Computed values

monoclinic InSb₃Se₆ (P2₁/m), (102̄) slab
functional: the study of adsorption in HSE06+D4 (starting from r²SCAN+rVV10's structures)
remark: at this coverage
HSE06+D4 adsorption energy of hydrogen: 0.82 eV

tetragonal CuZn₂AlSe₄ (I4̄2m), (102) slab
functional: the study of adsorption in HSE06+D4 (starting from r²SCAN's structures)
remark: at this coverage
HSE06+D4 adsorption energy of hydrogen: 0.67 eV